Computed values

r²SCAN+rVV10 predicts that Fm-3m NbC(100) on I41/amd YSi2(001) has a work per unit area to separate the interface into two free surfaces of 1.51 J/m2, a minimum distance across the interface d_min of 1.85 Å and a contact potential difference V_CPD of -0.90 eV.
r²SCAN+rVV10 with HSE06 band edges gives P4/nmm InBi(102) on Fm-3m Ba2MgWO6(111) (remark: this method failed a lab check: a barrier's change between two metals on one substrate) a Schottky barrier height for electrons of 1.66 eV and a Schottky barrier height for holes of 2.63 eV.
r²SCAN+rVV10 with HSE06 band edges predicts that a zinc vacancy in Zn2Sn2As3P in C2 (under the most favorable growth conditions for the defect) (remark: further charges may be stable) has a midgap formation energy of 1.47 eV.
r²SCAN+rVV10 gives C11H9F2NO2 in P-1 a Bader volume averaged over C sites of 9.2 Å3, a Bader volume averaged over H sites of 5.9 Å3, a Bader volume averaged over O sites of 15.8 Å3, a Bader volume averaged over N sites of 12.9 Å3 and a Bader volume averaged over F sites of 16.0 Å3.